First-principles data

With r²SCAN+rVV10 with HSE06 band edges, we obtain for F-43m GaN(110) on Pna21 CdP2(100) a valence offset (film less substrate) of -1.05 eV and a conduction offset (film less substrate) of -0.16 eV. With r²SCAN, we obtain for Pt2Sb (Aea2) a states at the Fermi level per eV per atom of its element (Pt 5d) of 0.39, a states at the Fermi level per eV per atom of its element (Sb 5s) of 0.079 and a states at the Fermi level per eV per atom of its element (Sb 5p) of 0.35.